{"formula": "CaTi2O5", "sg": "Pmmn", "case": "holes", "xc": "r²SCAN + SOC", "900 K Seebeck coefficient when doped to 1e+18 carriers per cubic centimeter [μV/K]": 865, "900 K Seebeck coefficient when doped to 1e+19 carriers per cubic centimeter [μV/K]": 666, "900 K Seebeck coefficient when doped to 1e+20 carriers per cubic centimeter [μV/K]": 468, "900 K Seebeck coefficient when doped to 1e+21 carriers per cubic centimeter [μV/K]": 272}
{"formula": "SrTe₃O₈", "sg": "P4₂/m", "case": "electrons", "xc": "r²SCAN + SOC", "900 K Seebeck coefficient when doped to 1e+18 carriers per cubic centimeter [μV/K]": -699, "900 K Seebeck coefficient when doped to 1e+19 carriers per cubic centimeter [μV/K]": -501, "900 K Seebeck coefficient when doped to 1e+20 carriers per cubic centimeter [μV/K]": -306, "900 K Seebeck coefficient when doped to 1e+21 carriers per cubic centimeter [μV/K]": -131}
{"formula": "alpha-Li₃N", "case": "electrons", "xc": "r²SCAN + SOC", "900 K Seebeck coefficient when doped to 1e+18 carriers per cubic centimeter [μV/K]": -629, "900 K Seebeck coefficient when doped to 1e+19 carriers per cubic centimeter [μV/K]": -432, "900 K Seebeck coefficient when doped to 1e+20 carriers per cubic centimeter [μV/K]": -247, "900 K Seebeck coefficient when doped to 1e+21 carriers per cubic centimeter [μV/K]": -95}
{"formula": "monoclinic ErNbO₄", "case": "holes", "xc": "HSE06", "900 K Seebeck coefficient when doped to 1e+18 carriers per cubic centimeter [μV/K]": 803, "900 K Seebeck coefficient when doped to 1e+19 carriers per cubic centimeter [μV/K]": 605, "900 K Seebeck coefficient when doped to 1e+20 carriers per cubic centimeter [μV/K]": 408, "900 K Seebeck coefficient when doped to 1e+21 carriers per cubic centimeter [μV/K]": 222}
{"formula": "RbSbBrF₃", "sg": "P1̄", "case": "holes", "xc": "HSE06 + SOC", "remark": "The holes are so heavy that they may hop rather than move in bands, which the calculation assumes", "900 K Seebeck coefficient when doped to 1e+18 carriers per cubic centimeter [μV/K]": 788, "900 K Seebeck coefficient when doped to 1e+19 carriers per cubic centimeter [μV/K]": 589, "900 K Seebeck coefficient when doped to 1e+20 carriers per cubic centimeter [μV/K]": 390, "900 K Seebeck coefficient when doped to 1e+21 carriers per cubic centimeter [μV/K]": 188}
{"formula": "chalcopyrite ZnSiAs₂", "case": "electrons", "xc": "r²SCAN + SOC", "900 K Seebeck coefficient when doped to 1e+18 carriers per cubic centimeter [μV/K]": -677, "900 K Seebeck coefficient when doped to 1e+19 carriers per cubic centimeter [μV/K]": -480, "900 K Seebeck coefficient when doped to 1e+20 carriers per cubic centimeter [μV/K]": -289, "900 K Seebeck coefficient when doped to 1e+21 carriers per cubic centimeter [μV/K]": -131}
{"formula": "CsBO₂", "sg": "R3̄c", "case": "electrons", "xc": "HSE06 + SOC", "900 K Seebeck coefficient when doped to 1e+18 carriers per cubic centimeter [μV/K]": -552, "900 K Seebeck coefficient when doped to 1e+19 carriers per cubic centimeter [μV/K]": -355, "900 K Seebeck coefficient when doped to 1e+20 carriers per cubic centimeter [μV/K]": -171}
{"formula": "Nb2O5", "sg": "P21/m", "case": "electrons", "xc": "HSE06 + SOC", "900 K Seebeck coefficient when doped to 1e+18 carriers per cubic centimeter [μV/K]": -725, "900 K Seebeck coefficient when doped to 1e+19 carriers per cubic centimeter [μV/K]": -527, "900 K Seebeck coefficient when doped to 1e+20 carriers per cubic centimeter [μV/K]": -329, "900 K Seebeck coefficient when doped to 1e+21 carriers per cubic centimeter [μV/K]": -137}
{"formula": "α-quartz SiO2", "sg": "P3221", "case": "holes", "xc": "HSE06 + SOC", "900 K Seebeck coefficient when doped to 1e+18 carriers per cubic centimeter [μV/K]": 879, "900 K Seebeck coefficient when doped to 1e+19 carriers per cubic centimeter [μV/K]": 681, "900 K Seebeck coefficient when doped to 1e+20 carriers per cubic centimeter [μV/K]": 482, "900 K Seebeck coefficient when doped to 1e+21 carriers per cubic centimeter [μV/K]": 283}
{"formula": "AgSbF6", "sg": "Ia-3", "case": "electrons", "xc": "r²SCAN + SOC", "900 K Seebeck coefficient when doped to 1e+18 carriers per cubic centimeter [μV/K]": -561, "900 K Seebeck coefficient when doped to 1e+19 carriers per cubic centimeter [μV/K]": -364, "900 K Seebeck coefficient when doped to 1e+20 carriers per cubic centimeter [μV/K]": -177}
{"formula": "Na₆(SO₄)₂ClF", "sg": "Fm3̄m", "case": "electrons", "xc": "r²SCAN + SOC", "900 K Seebeck coefficient when doped to 1e+18 carriers per cubic centimeter [μV/K]": -560, "900 K Seebeck coefficient when doped to 1e+19 carriers per cubic centimeter [μV/K]": -363, "900 K Seebeck coefficient when doped to 1e+20 carriers per cubic centimeter [μV/K]": -177}
{"formula": "In2O3", "sg": "Pbcn", "case": "electrons", "xc": "HSE06 + SOC", "900 K Seebeck coefficient when doped to 1e+18 carriers per cubic centimeter [μV/K]": -429, "900 K Seebeck coefficient when doped to 1e+19 carriers per cubic centimeter [μV/K]": -236, "900 K Seebeck coefficient when doped to 1e+20 carriers per cubic centimeter [μV/K]": -84}
{"formula": "CuAu-ordered CuAlS₂", "case": "electrons", "xc": "HSE06 + SOC", "900 K Seebeck coefficient when doped to 1e+18 carriers per cubic centimeter [μV/K]": -538, "900 K Seebeck coefficient when doped to 1e+19 carriers per cubic centimeter [μV/K]": -348, "900 K Seebeck coefficient when doped to 1e+20 carriers per cubic centimeter [μV/K]": -198, "900 K Seebeck coefficient when doped to 1e+21 carriers per cubic centimeter [μV/K]": -114}
{"formula": "BiInS₂", "sg": "C2/c", "case": "electrons", "xc": "r²SCAN + SOC", "remark": "The undoped crystal's own electrons and holes change the coefficient by 10 μV/K or more up to 10²¹ per cm³ at 300 K, up to 10²¹ at 600 K and up to 10²¹ at 900 K, and the second set's often at heavier doping and lower temperature too. Those values hang on the overlap, and on giving electrons and holes the same relaxation time. r2SCAN can close a real gap. HSE06 gives these bands no gap", "900 K Seebeck coefficient when doped to 1e+18 carriers per cubic centimeter [μV/K]": -6, "900 K Seebeck coefficient when doped to 1e+19 carriers per cubic centimeter [μV/K]": -5, "900 K Seebeck coefficient when doped to 1e+20 carriers per cubic centimeter [μV/K]": -5}
{"formula": "ScInSe₂", "sg": "R3m", "case": "holes", "xc": "HSE06 + SOC", "900 K Seebeck coefficient when doped to 1e+18 carriers per cubic centimeter [μV/K]": 79, "900 K Seebeck coefficient when doped to 1e+19 carriers per cubic centimeter [μV/K]": 173, "900 K Seebeck coefficient when doped to 1e+20 carriers per cubic centimeter [μV/K]": 109}
{"formula": "AgTaWO₆", "sg": "R3", "case": "holes", "xc": "r²SCAN + SOC", "900 K Seebeck coefficient when doped to 1e+18 carriers per cubic centimeter [μV/K]": 838, "900 K Seebeck coefficient when doped to 1e+19 carriers per cubic centimeter [μV/K]": 640, "900 K Seebeck coefficient when doped to 1e+20 carriers per cubic centimeter [μV/K]": 441, "900 K Seebeck coefficient when doped to 1e+21 carriers per cubic centimeter [μV/K]": 242}
{"formula": "SrHI", "sg": "P4/nmm", "case": "electrons", "xc": "r²SCAN + SOC", "900 K Seebeck coefficient when doped to 1e+18 carriers per cubic centimeter [μV/K]": -655, "900 K Seebeck coefficient when doped to 1e+19 carriers per cubic centimeter [μV/K]": -458, "900 K Seebeck coefficient when doped to 1e+20 carriers per cubic centimeter [μV/K]": -266, "900 K Seebeck coefficient when doped to 1e+21 carriers per cubic centimeter [μV/K]": -119}
{"formula": "Ag₂VO₂(AsO₄)", "sg": "P1̄", "case": "electrons", "xc": "HSE06 + SOC", "900 K Seebeck coefficient when doped to 1e+18 carriers per cubic centimeter [μV/K]": -775, "900 K Seebeck coefficient when doped to 1e+19 carriers per cubic centimeter [μV/K]": -576, "900 K Seebeck coefficient when doped to 1e+20 carriers per cubic centimeter [μV/K]": -377, "900 K Seebeck coefficient when doped to 1e+21 carriers per cubic centimeter [μV/K]": -174}
{"formula": "Na₂HgO₂", "sg": "I4/mmm", "case": "electrons", "xc": "r²SCAN + SOC", "900 K Seebeck coefficient when doped to 1e+18 carriers per cubic centimeter [μV/K]": -709, "900 K Seebeck coefficient when doped to 1e+19 carriers per cubic centimeter [μV/K]": -511, "900 K Seebeck coefficient when doped to 1e+20 carriers per cubic centimeter [μV/K]": -313, "900 K Seebeck coefficient when doped to 1e+21 carriers per cubic centimeter [μV/K]": -120}
{"formula": "α-LaS₂", "sg": "P2₁/c", "case": "electrons", "xc": "r²SCAN + SOC", "remark": "The undoped crystal's own electrons and holes change the coefficient by 10 μV/K or more up to 10¹⁸ per cm³ at 900 K, and the second set's often at heavier doping and lower temperature too. Those values hang on the gap, and on giving electrons and holes the same relaxation time. r2SCAN usually makes a gap too narrow. HSE06 gives these bands a gap of 1.33 eV", "900 K Seebeck coefficient when doped to 1e+18 carriers per cubic centimeter [μV/K]": -457, "900 K Seebeck coefficient when doped to 1e+19 carriers per cubic centimeter [μV/K]": -336, "900 K Seebeck coefficient when doped to 1e+20 carriers per cubic centimeter [μV/K]": -155}
{"formula": "CaZn₂P₂", "sg": "P3̄m1", "case": "holes", "xc": "HSE06 + SOC", "900 K Seebeck coefficient when doped to 1e+18 carriers per cubic centimeter [μV/K]": 624, "900 K Seebeck coefficient when doped to 1e+19 carriers per cubic centimeter [μV/K]": 427, "900 K Seebeck coefficient when doped to 1e+20 carriers per cubic centimeter [μV/K]": 239, "900 K Seebeck coefficient when doped to 1e+21 carriers per cubic centimeter [μV/K]": 88}
{"formula": "CaAlF₅", "sg": "P2₁/c", "case": "electrons", "xc": "HSE06 + SOC", "900 K Seebeck coefficient when doped to 1e+18 carriers per cubic centimeter [μV/K]": -564, "900 K Seebeck coefficient when doped to 1e+19 carriers per cubic centimeter [μV/K]": -367, "900 K Seebeck coefficient when doped to 1e+20 carriers per cubic centimeter [μV/K]": -181}
{"formula": "CuBSeS", "sg": "I2₁2₁2₁", "case": "electrons", "xc": "HSE06 + SOC", "900 K Seebeck coefficient when doped to 1e+18 carriers per cubic centimeter [μV/K]": -614, "900 K Seebeck coefficient when doped to 1e+19 carriers per cubic centimeter [μV/K]": -417, "900 K Seebeck coefficient when doped to 1e+20 carriers per cubic centimeter [μV/K]": -228, "900 K Seebeck coefficient when doped to 1e+21 carriers per cubic centimeter [μV/K]": -84}
{"formula": "wurtzite-stannite Cu₂CdGeS₄", "sg": "Pmn2₁", "case": "electrons", "xc": "HSE06 + SOC", "900 K Seebeck coefficient when doped to 1e+18 carriers per cubic centimeter [μV/K]": -429, "900 K Seebeck coefficient when doped to 1e+19 carriers per cubic centimeter [μV/K]": -238, "900 K Seebeck coefficient when doped to 1e+20 carriers per cubic centimeter [μV/K]": -94}